Computed values

cubic cesium molybdate (Fd-3m, cubic) / r2SCAN / mass density: 4.49 g/cm3 / energy relative to competing phases: 91 meV atom⁻¹ / atomisation energy per atom: 4.82 eV per atom; vs lab value: Cs2MoO4 (orthorhombic, Pnma): density 4.36 g/cm³ (ceramic, 298 K, theoretical density from X-ray lattice parameters, powder XRD)
Y2O3 (Pbcn) / r2SCAN / mass density: 5.32 g/cm3 / energy relative to competing phases: 64 meV atom⁻¹ / atomisation energy per atom: 7.16 eV per atom; vs lab value: Y2O3 (Ia-3): density 5.033 g/cm³ (theoretical (fully dense) density), cohesive energy 7.257 eV per atom (heats of formation)
hexagonal ZrBe2H2 (zirconium beryllium hydride) (P6/mmm, hexagonal) / r2SCAN / mass density: 4.43 g/cm3 / total DOS at the Fermi energy: 0.07 per eV per atom
rhombohedral Hf2In5C (hafnium indium carbide) (R-3m, rhombohedral) / r2SCAN+rVV10 / mass density: 9.15 g/cm3 / energy relative to competing phases: 41 meV atom⁻¹ / atomisation energy per atom: 4.67 eV per atom / total DOS at the Fermi energy: 0.33 per eV per atom
B-type dysprosium oxide / PBEsol / mass density: 9.20 g/cm3; vs lab value: Dy2O3 (Ia-3): density 8.16 g/cm³
orthorhombic CsCoO2 (cesium cobalt oxide) (Cmce, orthorhombic) / r2SCAN / mass density: 4.91 g/cm3 / energy relative to competing phases: -11 meV atom⁻¹ / atomisation energy per atom: 4.22 eV per atom
trigonal Sc2Al4O9 (scandium aluminum oxide) (P-3c1, trigonal) / r2SCAN / mass density: 3.95 g/cm3 / energy relative to competing phases: 110 meV atom⁻¹ / atomisation energy per atom: 6.58 eV per atom
BaCrRuH6 (Cc) / r2SCAN / mass density: 4.64 g/cm3 / atomisation energy per atom: 3.17 eV per atom
orthorhombic TiCrOBr7 (Fmm2, orthorhombic) / PBE / mass density: 2.29 g/cm3 / energy relative to competing phases: 47 meV atom⁻¹ / atomisation energy per atom: 3.26 eV per atom
Ag3SbS4 (I-42m) / r2SCAN+rVV10 / mass density: 5.00 g/cm3 / atomisation energy per atom: 3.23 eV per atom
orthorhombic silicon nitride imide (Cmc2_1, orthorhombic) / PBE / mass density: 2.67 g/cm3 / energy relative to competing phases: -19 meV atom⁻¹ / atomisation energy per atom: 5.46 eV per atom
orthorhombic LiPd3H2 (lithium palladium hydride) (Cmmm, orthorhombic) / r2SCAN / mass density: 8.55 g/cm3 / energy relative to competing phases: -8 meV atom⁻¹ / atomisation energy per atom: 3.37 eV per atom / total DOS at the Fermi energy: 0.24 per eV per atom
VMoCr2Ge (Amm2) / r2SCAN / mass density: 7.97 g/cm3 / energy relative to competing phases: 122 meV atom⁻¹ / atomisation energy per atom: 4.31 eV per atom / total DOS at the Fermi energy: 0.64 per eV per atom
rhombohedral gallium germanium telluride (R-3m, rhombohedral) / r2SCAN+rVV10 / mass density: 5.39 g/cm3 / atomisation energy per atom: 3.48 eV per atom; vs lab value: density 5.46 g/cm³ (rhombohedral, calculated from lattice parameters, X-ray)
tetragonal LuAgTe2 (lutetium silver telluride) (P-42_1m, tetragonal) / r2SCAN+rVV10 / mass density: 7.96 g/cm3 / energy relative to competing phases: 5 meV atom⁻¹ / atomisation energy per atom: 4.19 eV per atom; vs lab value: LuAgTe2 (trigonal, CuScS2 type, P3m1): density 8.06 g/cm³ (X-ray)
monoclinic Ni5Sb (nickel antimonide) (C2/m, monoclinic) / PBEsol / mass density: 9.81 g/cm3 / total DOS at the Fermi energy: 1.10 per eV per atom